Computed values

Sc5Mg2Rh2Ga (space group P4/mbm) was studied in r2SCAN, where its density of electronic states at εF equals 0.83 per eV per atom. orthorhombic Y6AuTe2 (space group Pnma) was studied in r²SCAN+rVV10, where its single-crystal elastic constant C11 equals 113 GPa, its single-crystal elastic constant C12 equals 49.8 GPa, its single-crystal elastic constant C13 equals 33.4 GPa, its single-crystal elastic constant C22 equals 94.8 GPa, its single-crystal elastic constant C23 equals 44.2 GPa and its single-crystal elastic constant C33 equals 102 GPa.